Within r²SCAN+rVV10, the (011) surface of NaAlS2 (space group Pbca) is found to have a surface energy of 0.67 J/m2.